compound, symmetry, theory, remark, result
Sr3Ag2S4, "R-3m, #166", r2SCAN+rVV10, -, conventional cell volume (hexagonal axes) 655.6 Å³; number of formula units Z 3
LaAg2, "P6/mmm, #191", r²SCAN, -, conventional cell volume 74.13 Å³; number of formula units Z 1
Y4Pb7Ge, "Cm, #8", r²SCAN, -, conventional cell volume (Z = 2) 663.4 Å³; volume per atom 27.64 Å³
Pb2O3, P21/c, LAK, -, conventional cell volume (20 atoms) 327.6 Å³
AlSc4Zr, "P4/mmm, #123", r²SCAN, -, conventional cell volume (Z = 1) 136.6 Å³
TaWMo4P6, "Pmm2, #25", GGA-PBEsol, -, conventional cell volume 172.5 Å³; number of formula units Z 1; volume per atom 14.38 Å³
MgSn3, "Pm-3m, #221", GGA-PBEsol, -, conventional cell volume (Z = 1) 99.49 Å³
NbWO5, P4/nmm, WC, -, conventional cell volume 195.9 Å³; number of formula units Z 2
Ba2PtSe, "P4/mmm, #123", TM, -, conventional cell volume (Z = 1) 135.9 Å³
CuHg2AlTe4, "I-42m, #121", r2SCAN+rVV10, -, conventional cell volume (Z = 2) 490.2 Å³
SrPbZn2F8, "I-4, #82", r²SCAN, -, conventional cell volume (24 atoms) 351.4 Å³
NiAs-type cobalt monoantimonide, -, GGA-PBE, -, conventional cell volume 67.72 Å³; number of formula units Z 2
PtZr3SSe7, "P3m1, #156", rVV10, -, conventional cell volume (Z = 1) 296.4 Å³
TiWO4, "Pnc2, #30", CHGNet 0.3.0 (machine-learned potential), -, conventional cell volume (Z = 2) 138.0 Å³; volume per atom 11.50 Å³
WHfCN, "R3m, #160", GGA-PBEsol, -, conventional cell volume (hexagonal axes) 130.7 Å³; number of formula units Z 3
LaPt2AgSi2, P-3m1, r2SCAN+SOC, -, conventional cell volume 112.0 Å³; number of formula units Z 1; volume per atom 18.67 Å³
Ga3B2P3Sb2, "R3m, #160", PET-OMAD-S (machine-learned potential), -, "conventional cell volume (hexagonal axes, 30 atoms) 574.7 Å³"
TiW3S4Se4, "P3m1, #156", HSE06+D3(BJ), -, conventional cell volume (Z = 1) 217.8 Å³
Ta2Pb, "I4/mmm, #139", SOGGA, -, conventional cell volume (6 atoms) 115.6 Å³
Cu2Au, "Cmcm, #63", r²SCAN, -, conventional cell volume 162.7 Å³; number of formula units Z 4
argyrodite Ag8GeS6, -, optB86b-vdW, it relaxed far from the starting structure, conventional cell volume (60 atoms) 1187 Å³
C6H10Cl4N4Ni, P-1, r2SCAN+D3(BJ), -, conventional cell volume (Z = 1) 297.2 Å³; volume per atom 11.89 Å³
AuCu3Ge4, "P2/m, #10", GGA-PBE, -, conventional cell volume (Z = 1) 137.4 Å³; volume per atom 17.17 Å³
Cs2NiRhO6, "C2/c, #15", r2SCAN+U, -, conventional cell volume (40 atoms) 731.2 Å³